revPBE+D3 gives B19 TiPt in Pmma a conventional cell volume (4 atoms) of 59.12 Å³ and a volume per atom of 14.78 Å³. MACE-MPA-0+D3(BJ) (machine-learned potential) gives KFeO3 in R3 a unit-cell volume (hexagonal axes) of 428.2 Å³ and a number of formula units Z of 6. DFT-LDA predicts that CaAgP in P6_3/mmc has a cell volume (6 atoms) of 116.5 Å³. HSE06+D3 gives CNBr3 in Pnma a unit cell volume (20 atoms) of 549.0 Å³. PET-OMat-S (machine-learned potential) gives Ag2HgGeSe3Te in Cm a cell volume V of 462.3 Å³ and a number of formula units Z of 2. DFT (PBE) gives Ta4Ir7Si6 in Im-3m a cell volume of 509.7 Å³, a number of atoms in the cell of 34 and a volume per atom of 14.99 Å³. DFT (PBE) predicts that GdFe2Ge2 in I4/mmm has a unit-cell volume (Z = 2) of 163.4 Å³ and a volume per atom of 16.34 Å³. r2SCAN+D4 gives In3Ga3P2As4 in Pm a unit cell volume of 292.0 Å³ and a number of atoms in the cell of 12. MACE-MPA-0 (machine-learned potential) predicts that TiMo in Pm-3m has a cell volume (Z = 1) of 31.74 Å³ and a volume per atom of 15.87 Å³. DFT (r2SCAN) gives Al5NP3As in R3m a cell volume (hexagonal axes) of 564.9 Å³ and a number of atoms in the cell of 30. DFT (PBEsol) predicts that ZrCoSi4 in Amm2 has a unit cell volume of 167.0 Å³ and a number of atoms in the cell of 12. DFT (r2SCAN) predicts that BaIr4In2Sn4 in I-42m has a cell volume (22 atoms) of 489.3 Å³. DFT (r2SCAN) predicts that ThTi2Si2C in Pmma has a volume of the unit cell (12 atoms) of 199.6 Å³. DFT (PBEsol) predicts that Pb2BiTaO6 in P4/mmm has a cell volume (10 atoms) of 150.0 Å³. DFT (PBE) predicts that NbAs in P-6m2 has a conventional cell volume of 35.53 Å³ and a number of formula units Z of 1. DFT (PBEsol) gives LaAgCuZn3 in P-6m2 a volume of the unit cell of 105.3 Å³ and a number of formula units Z of 1. hybrid DFT (HSE06) gives CaCu in Pm-3m a unit cell volume of 47.10 Å³ and a number of formula units Z of 1. DFT (PBEsol) gives CuAlTe2 in I-42d a volume of the conventional unit cell (16 atoms) of 429.8 Å³. PET-OMat-S (machine-learned potential) gives In2Ga2SbAs3 in R3m a volume of the unit cell (hexagonal axes) of 681.0 Å³, a number of atoms in the cell of 24 and a volume per atom of 28.38 Å³. DFT (r2SCAN) predicts that Li4PdSnO6 in C2 has a cell volume V of 227.5 Å³ and a number of atoms in the cell of 24. DFT (r2SCAN) predicts that Hf4FeGa in P4/mcc has a volume of the unit cell of 229.5 Å³ and a number of formula units Z of 2. DFT (PBE) gives GeSiO4 in F-43m (remark: doubtful) a cell volume (24 atoms) of 460.9 Å³. hybrid DFT (HSE06) gives α-Al2O3 a unit cell volume (hexagonal axes, 30 atoms) of 253.8 Å³. DFT (r2SCAN) gives CuPdTe4 in P2/m a cell volume V of 147.5 Å³ and a number of atoms in the cell of 6. r2SCAN+rVV10 gives Sr2SbH in P4/nmm a conventional cell volume (8 atoms) of 214.6 Å³. MS1 predicts that GeSi2 in P-3m1 has a cell volume of 125.3 Å³ and a number of atoms in the cell of 6. r2SCAN+SOC gives Ca3AgSn2 in P4/mmm a cell volume (6 atoms) of 162.0 Å³. PBE+D3(BJ) predicts that NbMoS2Se2 in P3m1 has a unit-cell volume (Z = 1) of 114.7 Å³. HISS predicts that Sn3Ge5 in P-4m2 has a unit-cell volume (8 atoms) of 213.3 Å³ and a volume per atom of 26.67 Å³. B3LYP predicts that Li2WO4 in R-3 has a unit-cell volume (hexagonal axes) of 1754 Å³, a number of atoms in the cell of 126 and a volume per atom of 13.92 Å³. r2SCAN+U+rVV10 gives Mn2Si2O7 in C2/m a unit cell volume of 241.1 Å³, a number of formula units Z of 2 and a volume per atom of 10.96 Å³. rVV10 predicts that CH3Cl in Cmc21 has a volume of the unit cell of 225.8 Å³ and a number of atoms in the cell of 20.